Calculated properties

Compound & Space group & Method & Result \\
\hline
CaPdAgSn & F-43m, #216 & r2SCAN & n(Sn 5p) per atom summed over filled states 3.4; occupied Sn 5p band center relative to the Fermi level -2.63 eV \\
CaAg4Si2 & Cmmm, #65 & r2SCAN & n(Ag 4d) per atom summed over filled states 9.8; occupied Ag 4d band center relative to the Fermi level -5.16 eV; n(Si 3p) per atom summed over filled states 3.5; occupied Si 3p band center relative to the Fermi level -3.20 eV \\
K2VSe2S & P-1, #2 & r2SCAN+rVV10 & n(S 3p) per atom summed over filled states 4.7; occupied S 3p band centre relative to the VBM -3.36 eV \\
Ce3N2Te2 & C2/m, #12 & r2SCAN & n(Ce 5d) per atom summed over filled states 1.7; occupied Ce 5d band center relative to the Fermi level -3.18 eV; n(Ce 4f) per atom summed over filled states 1.1; occupied Ce 4f band center relative to the Fermi level -0.78 eV; n(N 2p) per atom summed over filled states 3.8; occupied N 2p band center relative to the Fermi level -2.81 eV \\
Rb2Li2CeTe4 & C2/m, #12 & r2SCAN+rVV10 & n(Rb 4p) per atom summed over filled states 6.0; occupied Rb 4p band centre relative to the VBM -10.79 eV; n(Ce 5d) per atom summed over filled states 2.2; n(Ce 4f) per atom summed over filled states 1.1; occupied Ce 4f band centre relative to the VBM -0.48 eV; n(Te 5s) per atom summed over filled states 1.7 \\
C5H11NO5S & P-1 & r2SCAN+rVV10 & n(N 2p) per atom summed over filled states 3.9; occupied N 2p band centre relative to the VBM -4.73 eV; n(S 3p) per atom summed over filled states 1.3; occupied S 3p band centre relative to the VBM -7.13 eV \\
Zr4Co2In3Sn2 & P2/m & r2SCAN & n(Zr 4d) per atom summed over filled states 3.2; occupied Zr 4d band center relative to the Fermi level -2.25 eV; n(Co 3d) per atom summed over filled states 7.8; occupied Co 3d band center relative to the Fermi level -2.34 eV; n(In 5s) per atom summed over filled states 1.1; occupied In 5s band center relative to the Fermi level -6.03 eV \\
Ba2TiVS6 & C2/m & r2SCAN & n(Ba 5p) per atom summed over filled states 6.0; occupied Ba 5p band centre relative to the VBM -12.71 eV; n(Ti 3d) per atom summed over filled states 2.7; n(V 3d) per atom summed over filled states 3.7; occupied V 3d band centre relative to the VBM -2.72 eV; n(S 3p) per atom summed over filled states 4.9 \\
La2Pt4AuSi3 & P-4m2, #115 & r2SCAN & n(La 5d) per atom summed over filled states 2.1; occupied La 5d band center relative to the Fermi level -3.06 eV; n(La 4f) per atom summed over filled states 0.2; occupied La 4f band center relative to the Fermi level -2.35 eV; n(Pt 5d) per atom summed over filled states 9.0; occupied Pt 5d band center relative to the Fermi level -3.92 eV \\
Y4PtBi & P21/m, #11 & r2SCAN & n(Y 4d) per atom summed over filled states 2.0; occupied Y 4d band center relative to the Fermi level -1.76 eV; n(Pt 5d) per atom summed over filled states 8.9; occupied Pt 5d band center relative to the Fermi level -3.79 eV; n(Bi 6s) per atom summed over filled states 1.6; occupied Bi 6s band center relative to the Fermi level -11.29 eV \\
Tl2SbF5 & Cmcm, #63 & r2SCAN+rVV10 & n(Sb 5p) per atom summed over filled states 1.3; occupied Sb 5p band centre relative to the VBM -4.02 eV; n(F 2p) per atom summed over filled states 5.6; occupied F 2p band centre relative to the VBM -3.63 eV \\
C12H12NaO12Y & C2221, #20 & r2SCAN+rVV10 & n(O 2p) per atom summed over filled states 4.8; occupied O 2p band centre relative to the VBM -3.45 eV \\
NiGeTaO6 & P42nm, #102 & r2SCAN+U & n(Ni 3d) per atom summed over filled states 8.0; occupied Ni 3d band centre relative to the VBM -3.45 eV; n(Ge 4s) per atom summed over filled states 0.6; occupied Ge 4s band centre relative to the VBM -8.04 eV; n(Ge 4p) per atom summed over filled states 0.9; occupied Ge 4p band centre relative to the VBM -5.20 eV \\
TeS & P1, #1 & r2SCAN+rVV10 & n(Te 5s) per atom summed over filled states 1.9; occupied Te 5s band centre relative to the VBM -11.01 eV; n(Te 5p) per atom summed over filled states 3.8; occupied Te 5p band centre relative to the VBM -2.96 eV; n(S 3p) per atom summed over filled states 4.3; occupied S 3p band centre relative to the VBM -3.64 eV \\
C8H13F2N3O3S & P21, #4 & r2SCAN+rVV10 & n(N 2p) per atom summed over filled states 3.4; occupied N 2p band centre relative to the VBM -5.93 eV; n(S 3p) per atom summed over filled states 4.0; occupied S 3p band centre relative to the VBM -2.11 eV; n(F 2p) per atom summed over filled states 5.7; occupied F 2p band centre relative to the VBM -3.29 eV \\
Y2PtAgAl4 & Amm2 & r2SCAN & n(Al 3p) per atom summed over filled states 2.3; occupied Al 3p band center relative to the Fermi level -3.04 eV \\
DyScSb & P4/nmm, #129 & r2SCAN+rVV10 & n(Sb 5p) per atom summed over filled states 3.8; occupied Sb 5p band center relative to the Fermi level -3.25 eV \\
Cu3Ag & P4/nmm, #129 & r2SCAN & n(Cu 3d) per atom summed over filled states 9.8; occupied Cu 3d band center relative to the Fermi level -2.84 eV; n(Ag 4d) per atom summed over filled states 9.8; occupied Ag 4d band center relative to the Fermi level -5.22 eV \\
La6Mg2FeCo & R3m, #160 & r2SCAN & n(La 5d) per atom summed over filled states 2.4; occupied La 5d band center relative to the Fermi level -1.52 eV; n(La 4f) per atom summed over filled states 0.2; occupied La 4f band center relative to the Fermi level -1.32 eV; n(Fe 3d) per atom summed over filled states 7.0; occupied Fe 3d band center relative to the Fermi level -1.88 eV \\
C12H12N4 & P21/c, #14 & r2SCAN+rVV10 & n(C 2p) per atom summed over filled states 2.7; occupied C 2p band centre relative to the VBM -5.02 eV; n(H 1s) per atom summed over filled states 0.7; occupied H 1s band centre relative to the VBM -4.98 eV; n(N 2p) per atom summed over filled states 3.3; occupied N 2p band centre relative to the VBM -3.69 eV \\
Cs5Bi2At & I4/mcm, #140 & r2SCAN+rVV10 & n(Cs 5p) per atom summed over filled states 6.0; occupied Cs 5p band centre relative to the VBM -10.16 eV; n(Bi 6s) per atom summed over filled states 1.8; occupied Bi 6s band centre relative to the VBM -9.65 eV; n(Bi 6p) per atom summed over filled states 4.3; occupied Bi 6p band centre relative to the VBM -0.94 eV \\
Na2Sr5Cl12 & C2/m & r2SCAN+rVV10 & n(Cl 3p) per atom summed over filled states 5.8; occupied Cl 3p band centre relative to the VBM -1.56 eV \\
Th3Ga2 & P4/mbm, #127 & r2SCAN & n(Th 6d) per atom summed over filled states 2.9; occupied Th 6d band center relative to the Fermi level -1.45 eV; n(Th 5f) per atom summed over filled states 0.4; occupied Th 5f band center relative to the Fermi level -0.94 eV; n(Ga 4s) per atom summed over filled states 1.1; occupied Ga 4s band center relative to the Fermi level -6.07 eV \\
BaIn2Ga2 & I4/mmm, #139 & r2SCAN & n(Ga 4s) per atom summed over filled states 1.1; occupied Ga 4s band center relative to the Fermi level -6.64 eV; n(Ga 4p) per atom summed over filled states 2.4; occupied Ga 4p band center relative to the Fermi level -2.98 eV \\
C11H15N3O2 & C2/c, #15 & r2SCAN+rVV10 & n(C 2p) per atom summed over filled states 2.7; occupied C 2p band centre relative to the VBM -5.70 eV; n(H 1s) per atom summed over filled states 0.7; occupied H 1s band centre relative to the VBM -5.63 eV; n(O 2p) per atom summed over filled states 4.6; occupied O 2p band centre relative to the VBM -3.68 eV \\
PrCrO4 & I41/amd & r2SCAN+U & n(Pr 5d) per atom summed over filled states 1.1; occupied Pr 5d band centre relative to the VBM -4.62 eV; n(Cr 3d) per atom summed over filled states 3.9; occupied Cr 3d band centre relative to the VBM -5.06 eV; n(O 2p) per atom summed over filled states 4.8; occupied O 2p band centre relative to the VBM -4.04 eV \\
V3Rh3Ir2 & Immm, #71 & r2SCAN & n(V 3d) per atom summed over filled states 3.8; occupied V 3d band center relative to the Fermi level -2.17 eV; n(Rh 4d) per atom summed over filled states 8.2; occupied Rh 4d band center relative to the Fermi level -3.07 eV; n(Ir 5d) per atom summed over filled states 7.9; occupied Ir 5d band center relative to the Fermi level -3.63 eV \\
Ba2CeYO6 & P21/c, #14 & r2SCAN & n(Y 4d) per atom summed over filled states 1.3; occupied Y 4d band center relative to the Fermi level -1.92 eV; n(O 2p) per atom summed over filled states 4.9; occupied O 2p band center relative to the Fermi level -1.30 eV \\
W2MoTe4Se2 & P3m1, #156 & r2SCAN+rVV10 & n(W 5d) per atom summed over filled states 5.1; occupied W 5d band centre relative to the VBM -2.90 eV; n(Mo 4d) per atom summed over filled states 5.5; occupied Mo 4d band centre relative to the VBM -2.37 eV; n(Te 5s) per atom summed over filled states 1.8; occupied Te 5s band centre relative to the VBM -11.39 eV \\
ZrSeS & P3m1 & r2SCAN+rVV10 & n(Zr 4d) per atom summed over filled states 2.6; n(Se 4p) per atom summed over filled states 4.5; occupied Se 4p band centre relative to the VBM -2.14 eV; n(S 3p) per atom summed over filled states 4.6; occupied S 3p band centre relative to the VBM -2.82 eV \\
Ti2Co2BiSb & Pm & r2SCAN & n(Ti 3d) per atom summed over filled states 2.9; occupied Ti 3d band centre relative to the VBM -1.48 eV; n(Co 3d) per atom summed over filled states 8.1; occupied Co 3d band centre relative to the VBM -1.36 eV; n(Bi 6s) per atom summed over filled states 1.6; occupied Bi 6s band centre relative to the VBM -11.47 eV \\
Ta5Cr4Mn & P4/mmm, #123 & r2SCAN & n(Ta 5d) per atom summed over filled states 4.0; occupied Ta 5d band center relative to the Fermi level -2.28 eV; n(Cr 3d) per atom summed over filled states 5.2; occupied Cr 3d band center relative to the Fermi level -1.57 eV; n(Mn 3d) per atom summed over filled states 6.0; occupied Mn 3d band center relative to the Fermi level -1.70 eV \\